Calculated properties

PBEsol predicts that Sc₃Zr₃MnBi₂ [P6̄2m] (remark: other calculations of this phase find no net moment) has a total spin moment per formula unit of 1.21 μB.
r²SCAN predicts that Zr₂CrSi₂ [C2/m] has a total spin moment per formula unit of 0.00 μB.
r2SCAN+rVV10 predicts that Cs₂YBiS₄ [P2/c] has a total spin moment per formula unit of 0.00 μB.
r²SCAN gives TbWN3 [Iba2] (remark: 4f moments left out) a total spin moment per formula unit of 0.00 μB.
PBEsol gives NiTiSb₂O₈ [Cmmm] (remark: another spin order may be lower) a total spin moment per formula unit of 2.00 μB.
r²SCAN predicts that Na2HgGeSe4 [I-4] has a total spin moment per formula unit of 0.00 μB.
r²SCAN gives Y₆Ni₂Pt [P6̄2m] a total spin moment per formula unit of 0.00 μB.
r²SCAN predicts that LaMn₅Co₂O₁₂ [C2/m] (remark: another spin order may be lower) has a total spin moment per formula unit of 25.02 μB.
PBEsol predicts that Er₂BiS₂ [I4/mmm] (remark: doubtful; another spin order may be lower) has a total spin moment per formula unit of 5.53 μB.
r²SCAN gives Ir4Pt2AlCo5 [I4/mmm] (remark: another spin order may be lower) a total spin moment per formula unit of 13.25 μB.
r2SCAN+rVV10 predicts that K₂Pb₂S₃ [I2₁3] has a total spin moment per formula unit of 0.00 μB.
r2SCAN+U gives Nd2NiO4 [Cmce] (remark: 4f moments left out) a total spin moment per formula unit of 0.00 μB.
r²SCAN predicts that Mo₄Ir₅Ge [P2₁] has a total spin moment per formula unit of 0.00 μB.
r²SCAN predicts that V₃Sn [Cmcm] (remark: the magnetic order is undecided) has a total spin moment per formula unit of 0.00 μB.
r²SCAN predicts that Li4Ag2F11 [Amm2] has a total spin moment per formula unit of 0.00 μB.
r²SCAN gives Sr₂HgPb [P4/mmm] a total spin moment per formula unit of 0.00 μB.
vdW-DF3-opt2 gives Sc₅Sn₃ [P6₃/mcm] a total spin moment per formula unit of 0.00 μB.
r²SCAN gives Ta2Ru3Cd2 [I4/mmm] a total spin moment per formula unit of 0.00 μB.
r²SCAN gives Th₄Os₃ [I4̄3d] a total spin moment per formula unit of 0.00 μB.
r2SCANh gives FeB-type manganese monoboride [Pnma] a total spin moment per formula unit of 2.3 μB.
PBEsol predicts that Ca3TiCAs2 [P-6m2] has a total spin moment per formula unit of 0.00 μB.
HSE06 predicts that Gd₃Pt₂AuIn₃ [P6̄2m] (remark: another spin order may be lower) has a total spin moment per formula unit of 21.59 μB.
PBEsol predicts that Sc15VRu8OsPt7 [R3m] has a total spin moment per formula unit of 0.00 μB.
r²SCAN gives NbMo2N3 [Pmn21] a total spin moment per formula unit of 0.00 μB.
HSE06+D3 gives Bi₄Te₃Se₃ [R3m] a total spin moment per formula unit of 0.00 μB.
r²SCAN predicts that BaPbLa₂Ni₂Ru₂O₁₂ [R3] has a total spin moment per formula unit of 0.00 μB.
PBEsol gives Pb₂RuNbO₆ [I4/m] (remark: another spin order may be lower) a total spin moment per formula unit of 0.99 μB.
r²SCAN gives La₂AlSiH₃ [Pm] a total spin moment per formula unit of 0.00 μB.
PBEsol predicts that CePdGa₆ [P4/mmm] has a total spin moment per formula unit of 0.23 μB.
HSE06+D3 predicts that iron pyroborate [P1̄] (remark: D3 may have made this false; in its own antiferromagnetic order) has a total spin moment per formula unit of 0.00 μB.
r²SCAN gives SrPtSn [Pnma] a total spin moment per formula unit of 0.00 μB.
PBE gives HfNb₂N₂ [R3̄m] a total spin moment per formula unit of 0.00 μB.